Task: estimate the PBEsol result for PbZn2CdSe2Te2 (Cm).
Answer: directional harmonic mean hole mass ⟨1/m_h*⟩⁻¹ 0.533 m_0, isotropic shear modulus μ (Hill approximation) 10.90 GPa, Hill Young's modulus E_H 29.90 GPa, highest zone-center phonon frequency of the computed cell 226.6 1/cm, ν (Hill average) 0.371 and longitudinal wave speed c_L in a polycrystal 2.838 km/s

Q: What does r2SCAN+D3(BJ) give for ZnAl2Se4 (R-3m) (+1% biaxial strain in the (0001) plane)?
A: The directional harmonic mean hole mass ⟨1/m_h*⟩⁻¹ is 0.712 m_0, the energy relative to the unstrained structure is 1.884 meV/atom and the half-trace of the in-plane stress tensor (compression negative) is 1.318 GPa.